Simulation summary

According to r2SCAN, K3P7 (R3m) has a total magnetic moment of 0.00 μB per formula unit.
According to r2SCAN+rVV10, BaZnAlF7 (I4mm, tetragonal) has a total moment μ_tot of 0.00 μB per formula unit.